DFT results

When triclinic RbMnRu2O8 (P-1, #2) is calculated with DFT-r2SCAN, the hole effective mass along the b axis is 0.80 m_0, the mh at 5° to the (100) plane normal is 7.0 m_0 and the hole effective mass perpendicular to the ab plane is 26 m_0.
When triclinic K2MnSi4O10 (P-1, #2) is calculated with r²SCAN+U, the effective hole mass 10° away from the [111] direction is 17 m_0 and the hole effective mass at 19 degrees from the crystallographic a direction is 29 m_0.
We ran DFT-r2SCAN on Ba3Ga(BO3)3 (R-3) and found that its mh (∥ ab) is 10 m_0 and its c-axis hole effective mass is 18 m_0.
When HfP2S6 (Fdd2) is calculated with r²SCAN+rVV10, the c-axis hole effective mass is 1.6 m_0, the effective mass of holes in the a direction is 2.4 m_0 and the hole effective mass along the b axis is 3.3 m_0.